Computed values

LiAcTi2O6 [R3, No. 146] / r²SCAN / volume of the unit cell (hexagonal axes, 30 atoms) 357.0 Å³
RhAl [P213, No. 198] / r²SCAN / volume of the unit cell 109.8 Å³ / number of atoms in the cell 8
CsAlThTe4 [P21/m] / r²SCAN+rVV10 / volume of the unit cell (14 atoms) 528.1 Å³
gaspéite (NiCO3) / rVV10 / volume of the unit cell (hexagonal axes, Z = 6) 276.6 Å³ / volume per atom 9.220 Å³
Pd3TeSSe4 [P3m1, No. 156] / r²SCAN+rVV10 / volume of the unit cell 181.5 Å³ / number of formula units Z 1 / volume per atom 20.16 Å³
InP [P4/nmm, No. 129] / r²SCAN+D3(BJ) / volume of the unit cell 88.29 Å³ / number of formula units Z 2
ZrTiAu6 [C2/m, No. 12] / r²SCAN / volume of the unit cell 283.2 Å³ / number of formula units Z 2
Mn2FeOsSi8 [I4/mmm, No. 139] / r²SCAN / volume of the unit cell (24 atoms) 315.3 Å³
B2 PtAl [Pm-3m, No. 221] / r²SCAN / volume of the unit cell 28.83 Å³ / number of atoms in the cell 2
AuCuAl2 [P3m1, No. 156] / GGA-PBEsol / volume of the unit cell (4 atoms) 60.51 Å³
CdZnW2O8 [P2, No. 3] / GGA-PBE / volume of the unit cell 148.1 Å³ / number of formula units Z 1
BaLa2Ni2O7 [I4/mmm] / GGA-PBEsol / volume of the unit cell (Z = 2) 296.9 Å³
TiTaGe2Si2 [F222, No. 22] / GGA-PBEsol / volume of the unit cell 356.5 Å³ / number of atoms in the cell 24 / volume per atom 14.85 Å³
MgCu4Sn-type MgYNi4 / r²SCAN / volume of the unit cell 334.4 Å³ / number of atoms in the cell 24
Sr2CuO3 [Immm, No. 71] / GGA-PBE / volume of the unit cell 178.5 Å³ / number of atoms in the cell 12
EuNi2V2O8 [R-3, No. 148] / r²SCAN+U / volume of the unit cell (hexagonal axes, Z = 3) 457.1 Å³ / volume per atom 11.72 Å³